First-principles data

Experimentally, BiTaO4 (phase not stated) has a band gap of 2.7 eV.
Task: estimate the DFT-HSE06 result for orthorhombic BiTaO₄.
Answer: computed band gap 4.5 eV

Task: estimate the DFT-HSE06 result for ZrTi₅N₆ (C2/m).
Answer: computed band gap 0.0 eV